Simulation summary

the barium palladium silver antimonide Ba2Pd6AgSb in C2/m was studied in DFT (r2SCAN), where its E_above_hull equals 72 meV atom⁻¹, its E_coh per atom equals 3.93 eV/atom, its density of states at the Fermi energy equals 0.36 per eV per atom, its band-structure Sommerfeld coefficient γ_band equals 8.4 mJ/(mol K²), its mass per unit volume equals 8.14 g/cm³ and its DFT+SOC formation energy equals -0.512 eV/atom.
YIrGa intermetallic in Pnma was studied in DFT (r2SCAN), where its E_above_hull equals 10 meV atom⁻¹, its E_coh per atom equals 5.63 eV/atom, its density of states at the Fermi energy equals 0.67 per eV per atom, its band-structure Sommerfeld coefficient γ_band equals 4.74 mJ/(mol K²), its mass per unit volume equals 10.24 g/cm³ and its DFT+SOC formation energy equals -0.924 eV/atom.
the nickel tin germanide Ni2SnGe in P-6m2 was studied in DFT (r2SCAN), where its E_above_hull equals 49 meV atom⁻¹, its E_coh per atom equals 4.30 eV/atom, its density of states at the Fermi energy equals 0.48 per eV per atom, its band-structure Sommerfeld coefficient γ_band equals 4.52 mJ/(mol K²), its mass per unit volume equals 8.32 g/cm³ and its DFT+SOC formation energy equals -0.186 eV/atom.
Within DFT (r2SCAN), Nb3PdCu in I4mm is found to have an E_above_hull of 17 meV atom⁻¹, an E_coh per atom of 5.60 eV/atom, a density of states at the Fermi energy of 0.62 per eV per atom, a band-structure Sommerfeld coefficient γ_band of 7.30 mJ/(mol K²) and a mass per unit volume of 9.20 g/cm³.
Within DFT (r2SCAN), LaCu2Zn2 intermetallic in I4/mmm is found to have an E_above_hull of 51 meV atom⁻¹, an E_coh per atom of 3.17 eV/atom, a density of states at the Fermi energy of 0.64 per eV per atom, a band-structure Sommerfeld coefficient γ_band of 7.50 mJ/(mol K²) and a mass per unit volume of 7.26 g/cm³.
VPd4Ag intermetallic in Pmmm was studied in DFT (r2SCAN), where its E_above_hull equals 31 meV atom⁻¹, its E_coh per atom equals 4.17 eV/atom, its density of states at the Fermi energy equals 0.61 per eV per atom, its band-structure Sommerfeld coefficient γ_band equals 8.58 mJ/(mol K²) and its mass per unit volume equals 10.76 g/cm³.
Au4GaBi intermetallic in C2/m was studied in DFT (r2SCAN), where its E_above_hull equals 76 meV atom⁻¹, its E_coh per atom equals 3.14 eV/atom, its density of states at the Fermi energy equals 0.30 per eV per atom, its band-structure Sommerfeld coefficient γ_band equals 4.32 mJ/(mol K²), its mass per unit volume equals 13.88 g/cm³ and its DFT+SOC formation energy equals 0.007 eV/atom.
Within r2SCAN+U, the barium iron platinum oxide Ba2FePtO6 in Fm-3m is found to have an E_above_hull of 18 meV atom⁻¹, a density of states at the Fermi energy of 0.33 per eV per atom, a band-structure Sommerfeld coefficient γ_band of 7.8 mJ/(mol K²), a mass per unit volume of 7.91 g/cm³ and a DFT+SOC formation energy of -2.015 eV/atom.
Within DFT (r2SCAN), TbB2C2 in P4/mbm is found to have an E_above_hull of 0.0 meV atom⁻¹, a density of states at the Fermi energy of 0.18 per eV per atom, a band-structure Sommerfeld coefficient γ_band of 2.10 mJ/(mol K²) and a mass per unit volume of 6.62 g/cm³.
Within DFT (r2SCAN), the cesium protactinium oxide Cs4Pa3O10 in I4/mmm is found to have an E_above_hull of 24 meV atom⁻¹, an E_coh per atom of 5.98 eV/atom, a density of states at the Fermi energy of 0.39 per eV per atom, a band-structure Sommerfeld coefficient γ_band of 15.5 mJ/(mol K²), a mass per unit volume of 7.12 g/cm³ and a DFT+SOC formation energy of -3.062 eV/atom.
the zirconium palladium nitride Zr3Pd2N in Cmmm was studied in DFT (r2SCAN), where its E_above_hull equals 93 meV atom⁻¹, its E_coh per atom equals 6.04 eV/atom, its density of states at the Fermi energy equals 0.64 per eV per atom, its band-structure Sommerfeld coefficient γ_band equals 9.06 mJ/(mol K²) and its mass per unit volume equals 8.35 g/cm³.
the lanthanum rhodium gallium germanide LaRh2GaGe in I4mm was studied in DFT (r2SCAN), where its E_above_hull equals 0.0 meV atom⁻¹, its E_coh per atom equals 5.26 eV/atom, its density of states at the Fermi energy equals 0.51 per eV per atom, its band-structure Sommerfeld coefficient γ_band equals 6.05 mJ/(mol K²) and its mass per unit volume equals 8.61 g/cm³.
Within DFT (r2SCAN), the zirconium iridium antimonide Zr10IrSb5 in I422 is found to have an E_above_hull of 13 meV atom⁻¹, an E_coh per atom of 5.60 eV/atom, a density of states at the Fermi energy of 0.70 per eV per atom, a band-structure Sommerfeld coefficient γ_band of 26.4 mJ/(mol K²), a mass per unit volume of 8.17 g/cm³ and a DFT+SOC formation energy of -0.800 eV/atom.
Within DFT (r2SCAN), Sc5Pd4Sn intermetallic in P4/mmm is found to have an E_above_hull of 44 meV atom⁻¹, an E_coh per atom of 4.82 eV/atom, a density of states at the Fermi energy of 0.64 per eV per atom, a band-structure Sommerfeld coefficient γ_band of 15.1 mJ/(mol K²), a mass per unit volume of 6.78 g/cm³ and a DFT+SOC formation energy of -0.836 eV/atom.
Within r2SCAN+rVV10, BaSr2Ir intermetallic in Cm is found to have an E_above_hull of 69 meV atom⁻¹, an E_coh per atom of 3.55 eV/atom, a density of states at the Fermi energy of 0.54 per eV per atom, a band-structure Sommerfeld coefficient γ_band of 5.08 mJ/(mol K²), a mass per unit volume of 4.74 g/cm³ and a DFT+SOC formation energy of -0.084 eV/atom.
Measurements on PuSb (Fm-3m) find a density of 9.86 g/cm³ (fcc) and a formation enthalpy of -150 kJ/mol (298 K). Within r2SCAN+rVV10, the plutonium antimonide PuSb in Fm-3m is found to have an E_above_hull of 0.0 meV atom⁻¹, an E_coh per atom of 4.21 eV/atom, a density of states at the Fermi energy of 0.28 per eV per atom, a band-structure Sommerfeld coefficient γ_band of 1.34 mJ/(mol K²), a mass per unit volume of 9.61 g/cm³ and a DFT+SOC formation energy of -0.912 eV/atom.
Within DFT (r2SCAN), LaPdAs in P-6m2 is found to have an E_above_hull of 18 meV atom⁻¹, an E_coh per atom of 5.01 eV/atom, a density of states at the Fermi energy of 0.26 per eV per atom, a band-structure Sommerfeld coefficient γ_band of 1.86 mJ/(mol K²) and a mass per unit volume of 7.87 g/cm³.
Within DFT (r2SCAN), La2CuZn3Ge4 in P-4m2 is found to have an E_above_hull of 22 meV atom⁻¹, an E_coh per atom of 3.70 eV/atom, a density of states at the Fermi energy of 0.21 per eV per atom, a band-structure Sommerfeld coefficient γ_band of 5.0 mJ/(mol K²) and a mass per unit volume of 7.11 g/cm³.
Within DFT (r2SCAN), AgCuOS in P21/m is found to have an E_above_hull of 280 meV atom⁻¹, an E_coh per atom of 3.43 eV/atom, a density of states at the Fermi energy of 0.54 per eV per atom, a band-structure Sommerfeld coefficient γ_band of 5.04 mJ/(mol K²) and a mass per unit volume of 6.00 g/cm³.
Hf2CuZn in Amm2 was studied in DFT (r2SCAN), where its E_above_hull equals 59 meV atom⁻¹, its E_coh per atom equals 4.68 eV/atom, its density of states at the Fermi energy equals 0.88 per eV per atom, its band-structure Sommerfeld coefficient γ_band equals 8.28 mJ/(mol K²), its mass per unit volume equals 11.53 g/cm³ and its DFT+SOC formation energy equals -0.160 eV/atom.
La3Sn2Ge2 in Immm was studied in DFT (r2SCAN), where its E_above_hull equals 78 meV atom⁻¹, its E_coh per atom equals 4.53 eV/atom, its density of states at the Fermi energy equals 0.46 per eV per atom, its band-structure Sommerfeld coefficient γ_band equals 7.56 mJ/(mol K²), its mass per unit volume equals 6.63 g/cm³ and its DFT+SOC formation energy equals -0.810 eV/atom.
Within DFT (r2SCAN), Y12Ru3In2 intermetallic in I4/mmm is found to have an E_above_hull of 8 meV atom⁻¹, an E_coh per atom of 4.68 eV/atom, a density of states at the Fermi energy of 0.78 per eV per atom, a band-structure Sommerfeld coefficient γ_band of 31.3 mJ/(mol K²) and a mass per unit volume of 5.68 g/cm³.
Within DFT (r2SCAN), PdPt6Cu5 intermetallic in P2/m is found to have an E_above_hull of 35 meV atom⁻¹, an E_coh per atom of 4.93 eV/atom, a density of states at the Fermi energy of 0.86 per eV per atom, a band-structure Sommerfeld coefficient γ_band of 24.4 mJ/(mol K²), a mass per unit volume of 15.99 g/cm³ and a DFT+SOC formation energy of -0.117 eV/atom.
the zirconium titanium nickel arsenide Zr2TiNi4As4 in Pm was studied in DFT (r2SCAN), where its E_above_hull equals 28 meV atom⁻¹, its E_coh per atom equals 5.02 eV/atom, its density of states at the Fermi energy equals 0.19 per eV per atom, its band-structure Sommerfeld coefficient γ_band equals 5.0 mJ/(mol K²) and its mass per unit volume equals 7.44 g/cm³.